Simulation summary

Zn2VN3 (space group Cmc21), Zn on N's site, site 4a at 0 0.35 0.85 | r²SCAN with HSE06 band edges (remark: further charges may be stable) | unpaired electrons (charge +3) 0.00 | unpaired electrons (charge +2) 1 | unpaired electrons (charge +1) 2
PS3Se (space group P2_1/c) | r²SCAN+rVV10 | electron mass (at 3° from c) 0.36 m_e | electron mass (along b) 1.2 m_e | electron mass (at 3° from the normal to the bc plane) 1.8 m_e
RbLuCuSe3 (space group Cmcm) | r²SCAN+rVV10 | field gradient Vzz (Rb) 2.52 ×10²¹ V/m² | field gradient's asymmetry (Rb) 0.60 | quadrupole coupling size (Rb) 8.12 MHz | highest NQR line (Rb) 4.30 MHz | field gradient Vzz (Lu) 5.90 ×10²¹ V/m² | field gradient's asymmetry (Lu) 0.32
Ag3Bi2Fr3 (space group R-3m) | r²SCAN+rVV10 | mean electron mass 0.21 electron masses